Computed values

hafnium iron germanide (HfFeGe) [P$\bar{6}$2m]
functional: CHGNet 0.3.0 (machine-learned potential)
unit cell volume: 139.3 Å³
number of formula units Z: 3

AgBr$_{24}$Cl$_{12}$Sr$_{12}$Tl$_{11}$ [Imm2]
functional: r2SCAN+rVV10
volume of the conventional unit cell: 3944 Å³
number of formula units Z: 2

Cs2SnBr5Cl [I4mm]
functional: optB88-vdW
volume of the conventional unit cell (18 atoms): 631.8 Å³

HfMoSTe3 [P3m1]
functional: rev-vdW-DF2
unit cell volume: 153.2 Å³
number of formula units Z: 1
volume per atom: 25.53 Å³